Calculated properties

r2SCAN run on LaY₄Al in No. 123 finished: logarithmic volume derivative of the magnetic moment = 0.47, bulk modulus (K) = 41.6 GPa
r2SCAN run on Ni3Pt3Al2 in Pmmm finished: logarithmic volume derivative of the magnetic moment = 1.14, bulk modulus (K) = 220 GPa
r2SCAN run on HoFe₄Al₈ in No. 139 (remark: 4f moments left out) finished: logarithmic volume derivative of the magnetic moment = 1.54, bulk modulus (K) = 119 GPa
r2SCAN run on ordered W₀.₅Mo₀.₅Co₃ in No. 187 finished: logarithmic volume derivative of the magnetic moment = 2.63, bulk modulus (K) = 239 GPa